| Formula | Symmetry | Theory | Remark | Net magnetic moment [μB/formula unit] |
|---|---|---|---|---|
| CoGe$_{2}$Ni$_{2}$ | Pnma | r2SCAN meta-GGA | - | 0.2 |
| ErIrSi$_{3}$ | I4mm | DFT (PBEsol) | other calculations of this phase find no net moment | 2.50 |
| scheelite SrWO4 | I41/a | r2SCAN+U | - | 0.00 |
| BiOPb | P2$_{1}$/m | rev-vdW-DF2 | - | 0.00 |
| B$_{22}$P$_{4}$S$_{3}$ | C2/m | r2SCAN meta-GGA | - | 0.00 |
| Sr3Co2O5Br2 | Cmce | r2SCAN+U+rVV10 | - | 0.00 |
| MnAlB | C2/m | r2SCAN meta-GGA | - | 0.00 |
| PdPt$_{4}$ | Immm | r2SCAN meta-GGA | - | 1.34 |
| BaF$_{4}$Ra | R$\bar{3}$m | vdW-DF3-opt2 | - | 0.00 |
| AuC$_{2}$GeSc$_{4}$ | P$\bar{6}$m2 | r2SCAN meta-GGA | - | 0.61 |
| C$_{4}$RuSc$_{3}$ | C2/m | r2SCAN meta-GGA | - | 0.00 |
| Pb6S5 | C2/m | r2SCAN+rVV10 | - | 0.00 |
| Li$_{7}$Rh | P$\bar{6}$m2 | r2SCAN meta-GGA | - | 0.00 |
| KV2S2O | P4/mmm | HSE03 | - | 0.00 |
| BrGe$_{4}$SiY$_{3}$ | Pmmn | r2SCAN+rVV10 | - | 0.00 |
| CoIrTaZn | F$\bar{4}$3m | DFT-LDA | other calculations of this phase find no net moment | 0.61 |
| In$_{3}$Li$_{3}$Mg$_{2}$S$_{13}$Se$_{2}$Zn$_{7}$ | P1 | r2SCAN+rVV10 | - | 0.00 |
| Al$_{2}$Ir$_{3}$Ti | C2/m | r2SCAN meta-GGA | - | 0.00 |
| NbFeNiAs | Cmcm | r2SCAN+rVV10 | the magnetic order is undecided | 0.00 |
| Mn$_{3}$Sb | Cmcm | DFT (PBEsol) | doubtful: it relaxed to a cell whose proportions differ from the given one's by over 8%; other calculations of this phase find no net moment | 3.70 |
| Co3NiFe8 | Pm-3m | SCAN | another spin order may be lower | 29.28 |
| Cs$_{2}$CuF$_{4}$ | I4/mmm | LAK | other calculations of this phase find no net moment | 1.00 |
| BaSr3Ti4O12 | Im-3m | r2SCAN+rVV10 | - | 0.00 |
| BCCo$_{2}$Rh$_{2}$Y$_{4}$ | I4/mmm | TM | another spin order may be lower | 1.84 |